Computed values

formula  space group  functional  density ρ [g cm⁻³]  mean NN distance [Å]  cell length a [Å]  unit-cell edge length b [Å]  lattice constant c [Å]  β (conventional cell) [degrees]
LuSe2  C2/m  r2SCAN  7.314  2.647  9.311  4.319  7.549  95.25